Simulation summary

Compound & Space group & Case & observed & Theory & Remark & Result \\
\hline
SrS₃ & Aea2, #41 & Cl_S, 8b site (0.14, 0.17, 0.64), under growth conditions most favorable to the defect & - & r2SCAN+rVV10 with HSE06 band edges & further charges may be stable & defect formation energy E^f for a mid-gap Fermi level 0.02 eV \\
RbEu₂Cl₆ & P3̄1m, #162 & - & - & r2SCAN+U & - & mean Eu spin magnetic moment including the spin polarization it induces 6.48 μ_B \\
Al₂B₃P₄As & R3m, #160 & - & - & r2SCAN meta-GGA & - & electron band mass 0.40 m_e \\
Cu₃Au₅ & Cmmm, #65 & - & - & r2SCAN meta-GGA & - & average QTAIM atomic volume of Cu 11.2 Å3; average QTAIM atomic volume of Au 17.9 Å3 \\
HfTiS₂Se₂ & Pm, #6 & two-dimensional crystal, N = 2 layers & - & r2SCAN+D3(BJ) & - & cleaving energy 0.37 J/m^2 \\
Ca₂Pt₄CuAs₃ & P4̄m2, #115 & - & - & r2SCAN meta-GGA & - & DOS at the Fermi level (SOC included) 0.43 per eV per atom \\
Sc₆CO₃N₂ & C2/m, #12 & - & - & r2SCAN meta-GGA & - & λ at the reflectance dip 570 nm; reflectance at the dip 3 % \\
chalcopyrite CuInS₂ & I4̄2d, #122 & - & - & HSE06+SOC & - & Sa (undoped, 900 K) -419 uV/K; thermopower S (undoped, c direction, 900 K) -390 uV/K \\
Y₂Pt₉Bi & P4/mmm, #123 & - & - & r2SCAN meta-GGA & - & Y 4d orbital occupancy per atom 2.2; occupied Y 4d band center relative to the Fermi level -3.53 eV; Pt 5d orbital occupancy per atom 9.0; occupied Pt 5d band center relative to the Fermi level -3.13 eV; Bi 6s orbital occupancy per atom 1.8; occupied Bi 6s band center relative to the Fermi level -11.52 eV \\
P6/mmm TaB2(10-12) on P-1 In4Sn3O12(01-1) & - & - & - & r2SCAN+rVV10 & - & shortest interatomic distance across the interface 1.99 angstrom; interface dipole Δ -0.68 eV \\
Ti3TaRh & C2/m & - & - & r2SCAN meta-GGA & - & shortest Ti–Rh bond length 2.64 angstrom; shortest Ti–Ta bond length 2.79 angstrom \\
YScPt₄Al₂ & P6̄m2, #187 & - & - & r2SCAN meta-GGA & - & resistivity × MFP, worst axis 21.1 ×10⁻¹⁶ Ω m² \\
Ba₈MgAu₂ & C2/m, #12 & - & - & r2SCAN meta-GGA & - & average QTAIM atomic volume of Ba 42.7 Å3; average QTAIM atomic volume of Mg 71.1 Å3; average QTAIM atomic volume of Au 51.6 Å3 \\
Ag₂P₂O₇ & C2/c, #15 & - & - & r2SCAN meta-GGA & - & 44 component of the elastic stiffness tensor in Voigt notation 45.2 GPa; 55 component of the elastic stiffness tensor in Voigt notation 37.7 GPa; 66 component of the elastic stiffness tensor in Voigt notation 23.1 GPa; 15 component of the elastic stiffness tensor in Voigt notation -9.0 GPa; 25 component of the elastic stiffness tensor in Voigt notation 14.4 GPa; 35 component of the elastic stiffness tensor in Voigt notation 14.5 GPa \\
CdS & I4/m, #87 & - & CdS (P63mc): pressure slope of the gap 45 meV/GPa, bulk modulus 64.3 GPa & r2SCAN+rVV10 & - & pressure coefficient of the band gap dE_g/dP 13.5 meV/GPa; computed volume deformation potential of the band gap aV -0.60 eV; computed rate of change of the minimum vertical gap with the natural logarithm of volume -0.60 eV; bulk modulus of elasticity 44.7 GPa \\
K₃Pb₂NpSe₆ & C2/m, #12 & - & - & r2SCAN+rVV10 & - & net magnetization 0.00 Bohr magnetons per atom \\